formula, symmetry, functional, result
La-Y-Sc compound LaY9Sc2, P4/mmm, r2SCAN meta-GGA, E_above_hull 76 meV atom⁻¹; cohesive energy per atom 4.01 eV/atom; DOS at the Fermi level 1.18 per eV per atom; bare Sommerfeld coefficient 33.4 mJ/(mol K²); density ρ 4.39 g/cc
Sc4TiAs5 (scandium titanium arsenide), I4/m, r2SCAN meta-GGA, E_above_hull 29 meV atom⁻¹; cohesive energy per atom 4.97 eV/atom; DOS at the Fermi level 0.28 per eV per atom; bare Sommerfeld coefficient 6.7 mJ/(mol K²); density ρ 5.06 g/cc
TbNiGe2, Cmcm, r2SCAN meta-GGA, E_above_hull 0.0 meV atom⁻¹; DOS at the Fermi level 0.39 per eV per atom; bare Sommerfeld coefficient 3.68 mJ/(mol K²); density ρ 8.56 g/cc
Ti3Ni4P4 (titanium nickel phosphide), Pm, r2SCAN meta-GGA, E_above_hull 0.0 meV atom⁻¹; cohesive energy per atom 5.22 eV/atom; DOS at the Fermi level 0.24 per eV per atom; bare Sommerfeld coefficient 6.2 mJ/(mol K²); density ρ 5.80 g/cc